Calculated properties

formula & symmetry & system & method & largest Ga–ligand distance in the first coordination shell [Å] & ΔV/V$_{0}$ [%] \\
\hline
Ga4PAsSb2 & Amm2 & at 1 GPa & HSE06 hybrid DFT & 2.611 & -1.488 \\